Calculations on MgRh6SiP3 (space group P-6m2) with r2SCAN yield a density of states at the Fermi energy of 0.41 per eV per atom.